SrLiBi in I41md by DFT (PBEsol) → volume 29.6 Å³ per atom
SrGaGeH in P3m1 by HSE06 + SOC → undoped Seebeck coefficient with scattering by density of states (600 K) 372 μV/K, undoped Seebeck coefficient with scattering by density of states (900 K) 135 μV/K
Pb2CoPuO8 in P2/m by DFT (r2SCAN) → mean electron mass 0.90 electron masses
Pb2LuAl3O8 in Pn-3m by DFT (r2SCAN) → mean Bader charge (Pb) 1.35 e, mean Bader charge (Lu) 2.27 e, mean Bader charge (Al) 2.57 e, mean Bader charge (O) -1.59 e